| Formula | Space group | System | Functional | Remark | Result |
|---|---|---|---|---|---|
| Ba3Ir(CN)3 | #176 | conduction electrons | HSE06 + spin-orbit coupling | - | thermopower S with 1e+18 carriers/cm³ at 900 K -574 uV/K; thermopower S with 1e+19 carriers/cm³ at 900 K -394 uV/K; thermopower S with 1e+20 carriers/cm³ at 900 K -205 uV/K; thermopower S with 1e+21 carriers/cm³ at 900 K -63 uV/K |
| AgCdInSe3 | Cm | holes | HSE06 + spin-orbit coupling | - | thermopower S with 1e+18 carriers/cm³ at 900 K 256 uV/K; thermopower S with 1e+19 carriers/cm³ at 900 K 446 uV/K; thermopower S with 1e+20 carriers/cm³ at 900 K 257 uV/K; thermopower S with 1e+21 carriers/cm³ at 900 K 86 uV/K |
| Sr5Ca3Si4 | #6 | conduction electrons | r2SCAN + spin-orbit coupling | The undoped crystal's own electrons and holes change the coefficient by 10 μV/K or more up to 10¹⁹ per cm³ at 900 K, and the second set's often at heavier doping and lower temperature too. Those values hang on the gap, and on giving electrons and holes the same relaxation time. r2SCAN usually makes a gap too narrow. HSE06 gives these bands a gap of 0.84 eV | thermopower S with 1e+18 carriers/cm³ at 900 K -317 uV/K; thermopower S with 1e+19 carriers/cm³ at 900 K -323 uV/K; thermopower S with 1e+20 carriers/cm³ at 900 K -173 uV/K; thermopower S with 1e+21 carriers/cm³ at 900 K -93 uV/K |
| Cu2ZrSeS2 | #12 | hole carriers | r2SCAN + spin-orbit coupling | The undoped crystal's own electrons and holes change the coefficient by 10 μV/K or more up to 10¹⁸ per cm³ at 600 K and up to 10¹⁹ at 900 K, and the second set's often at heavier doping and lower temperature too. Those values hang on the gap, and on giving electrons and holes the same relaxation time. r2SCAN usually makes a gap too narrow. HSE06 gives these bands a gap of 1.23 eV | thermopower S with 1e+19 carriers/cm³ at 900 K 413 uV/K; thermopower S with 1e+20 carriers/cm³ at 900 K 303 uV/K; thermopower S with 1e+21 carriers/cm³ at 900 K 153 uV/K |
| CoPdP | P4/nmm | electrons | HSE06 + spin-orbit coupling | - | thermopower S with 1e+18 carriers/cm³ at 900 K -18 uV/K; thermopower S with 1e+19 carriers/cm³ at 900 K -18 uV/K; thermopower S with 1e+20 carriers/cm³ at 900 K -19 uV/K; thermopower S with 1e+21 carriers/cm³ at 900 K -31 uV/K |
| delafossite CuNbN2 | - | conduction electrons | r2SCAN + spin-orbit coupling | The undoped crystal's own electrons and holes change the coefficient by 10 μV/K or more up to 10¹⁸ per cm³ at 600 K and up to 10¹⁹ at 900 K, and the second set's often at heavier doping and lower temperature too. Those values hang on the gap, and on giving electrons and holes the same relaxation time. r2SCAN usually makes a gap too narrow. HSE06 gives these bands a gap of 1.12 eV | thermopower S with 1e+18 carriers/cm³ at 900 K -58 uV/K; thermopower S with 1e+19 carriers/cm³ at 900 K -262 uV/K; thermopower S with 1e+20 carriers/cm³ at 900 K -283 uV/K; thermopower S with 1e+21 carriers/cm³ at 900 K -139 uV/K |
| C4H5ON2I | #2 | conduction electrons | HSE06 + spin-orbit coupling | - | thermopower S with 1e+18 carriers/cm³ at 900 K -758 uV/K; thermopower S with 1e+19 carriers/cm³ at 900 K -559 uV/K; thermopower S with 1e+20 carriers/cm³ at 900 K -361 uV/K; thermopower S with 1e+21 carriers/cm³ at 900 K -164 uV/K |
| MgHfF6 | #225 | hole carriers | r2SCAN + spin-orbit coupling | - | thermopower S with 1e+18 carriers/cm³ at 900 K 900 uV/K; thermopower S with 1e+19 carriers/cm³ at 900 K 702 uV/K; thermopower S with 1e+20 carriers/cm³ at 900 K 504 uV/K; thermopower S with 1e+21 carriers/cm³ at 900 K 305 uV/K |